Calculated properties

* Ge2SeS (space group Pmc21), Se on S's site, in the growth that favours it most: r2SCAN+rVV10 with HSE06 band edges charge-state 0 formation energy (E_F at the VB maximum) 0.07 eV
* LaLiSbH (space group P4/nmm): r2SCAN shifted to the HSE06 gap ordinary index n_o at 589 nm (E ⊥ c) 4.52, RI at 589 nm (along c) 3.86
* monolayer PtTe2 on Ni(111): r2SCAN+rVV10 unrelaxed separation energy per unit area 1.632 J/m^2, equilibrium interlayer distance d_eq 2.287 Å, contact work function 5.081 eV, vacuum level with the sheet relative to that without it -0.361 eV
* Ba2NdPaO6 (space group Fm-3m): DFT (r2SCAN) average volume per atom 18.1 A^3/atom
* Al₃Sc(111) on a NiGe(111) substrate: r2SCAN+rVV10 (remark: this method failed its lab check) interfacial work of separation 2.42 J/m^2, adhesion energy W_ad (capped at twice the metal's surface energy) 2.42 J/m^2, angle of contact 52 degrees
* SrPt4P6 (space group C2/c): DFT (r2SCAN) mean net atomic charge of Sr from Bader analysis 1.45 e, mean net atomic charge of Pt from Bader analysis -0.37 e, mean net atomic charge of P from Bader analysis 0.01 e
* SnLaCa (space group I4/mmm): DFT (r2SCAN) (remark: metallic, and in good metals electrons carry most of the heat) Pugh's ratio B/G 1.44, speed of sound (longitudinal) 4.14 km/s, transverse sound velocity 2.49 km/s, average speed of sound 2.75 km/s, Debye temperature θ_D 255 K, κ_min 0.49 W/mK
* Sr2MnSnO6 (space group Fm-3m): r2SCAN+U shifted to the HSE06 gap zero-frequency electronic refractive index 2.19, high-frequency dielectric constant 4.78, n(589 nm) 2.30, lowest photon energy with direct absorption coefficient α_dir ≥ 1 μm⁻¹ 3.15 eV, calculated onset–gap separation (E_onset − E_gap) 1.08 eV, lowest photon energy with direct absorption coefficient α_dir ≥ 10 μm⁻¹ 3.62 eV
* GaNaFr₂F₆ (space group Fm3̄m), fixed Fr₂NaInF₆ cell: hybrid DFT (HSE06) lowest optical-branch frequency at the BZ center (negative for an imaginary mode) 54.11 1/cm
* MgSr₂Sb₂ (space group Cmc2₁): r2SCAN+rVV10 bulk elastic modulus 35 GPa
* Ba2IrIn (space group Cm): r2SCAN+rVV10 maximum ρλ over the transport axes 38.4 ×10⁻¹⁶ Ω m², transport spin polarization P_t -4 %
* PtMn₂B₂ (space group Cmmm): DFT-PBEsol (remark: doubtful: it relaxed to a cell whose proportions differ from the given one's by over 8%) lowest optical-branch frequency at the BZ center (negative for an imaginary mode) 122.0 1/cm
* GaCo₂Hf₂ (space group Immm): r2SCAN with spin–orbit coupling spin part of the magnetisation 0.24 T
* InTlK₄Cl₆ (space group C2/m), ε_biax = +1% in the (010) plane: DFT-PBEsol E_strain 0.611 meV/atom, mean in-plane normal stress in the tension-positive convention 0.314 GPa
* Co₂K₃Cl₂F₅ (space group Imm2): r2SCAN+U m*_DOS (electrons) 43 mₑ, 300 K effective density of conduction-band states N_C 7.2e+21 per cm³, E(next same-spin CB) − E(lowest CB) 0.00 eV, hole eff. mass 22 mₑ, hole density-of-states effective mass 18 mₑ, valence band effective density of states N_v at 300 K 1.9e+21 per cm³
* Ca₆AsN₂Br₃ (space group C2/m): DFT (r2SCAN) average volume per atom 22.9 A^3/atom
* barium zinc fluoride (space group Cmc2₁), oxygen on the fluorine site, on the 4a site, fractional coordinates 0, 0.47, 0.36: r2SCAN with HSE06 band edges emission linewidth at 300 K for electron capture by the 0 charge state 0.75 eV
* BaSr2Fe2O6 (space group I4/mmm), (101) surface, 3.8 Å film: HISS (remark: not the ground state; doubtful: this k-mesh is coarse for a metal) VBM depth below vacuum 6.00 eV
* Ca₃BCNCl₂ (space group Pnma): DFT (r2SCAN) bulk elastic modulus 59 GPa
* hexagonal ZrNi₃(101̄0)/tetragonal MgSiAs₂(110): r2SCAN+rVV10 (remark: this method failed a lab check: work of separation) interfacial work of separation 2.74 J/m^2
* SnZr₄C₂ (space group Cmcm): DFT (r2SCAN) heat of formation -0.79 eV atom⁻¹
* Zn4MoO7 (space group R3): DFT (r2SCAN) net magnetic moment μ 0.00 μB per atom
* Al₄GaPt₃La₂ (space group P4̄m2): DFT (r2SCAN) shortest Pt–Al distance 2.49 Å, shortest Ga–Al distance 2.58 Å, shortest La–Al distance 3.30 Å
* Zr₂Hf₃C₅ (space group I4/mmm): SevenNet-0 (machine-learned potential) bulk elastic modulus 250 GPa
* SnCaF₆ (space group R3̄), native fluorine interstitial: r2SCAN with HSE06 band edges emission linewidth at 300 K for electron capture by the 0 charge state 0.99 eV
* amorphous antimony-tellurium (14 at.% Sb and 86 at.% Te): r2SCAN+rVV10 (remark: a learned potential made the glass) density ρ 5.83 g/cc
* MgSb₂Se₄ (space group R3̄m): r2SCAN+rVV10 bulk elastic modulus 39 GPa
* NiFe (space group C2/m): DFT (r2SCAN) ε_2^inter(3 eV) 16, ε_2^inter(5 eV) 5.6
* SnPtCoSc (space group F4̄3m): DFT (r2SCAN) mean net atomic charge of Sc from Bader analysis 1.57 e, mean net atomic charge of Co from Bader analysis -0.19 e, mean net atomic charge of Pt from Bader analysis -1.64 e, mean net atomic charge of Sn from Bader analysis 0.26 e
* ZnMg₂Ca (space group P4/nmm): DFT (r2SCAN) magnitude of the Zn quadrupole coupling constant 10.9 MHz, max. NQR freq. (Zn) 3.26 MHz
* Cr₂AgPmO₈ (space group I4̄m2): r2SCAN shifted to the HSE06 gap ordinary index n_o at 589 nm (E ⊥ c) 2.32, RI at 589 nm (along c) 2.45
* ZnCuHf (space group Immm): DFT (r2SCAN) ħω_p (intraband, unscreened) 5.40 eV, smallest principal value of unscreened ħω_p 4.29 eV, lowest volume plasmon energy E_p 15.28 eV, plasmonic quality factor −ε_1/ε_2 at 633 nm 0.28, solar absorptivity of the opaque material 41 %, light transmittance τ_v of a 10 nm layer 26 %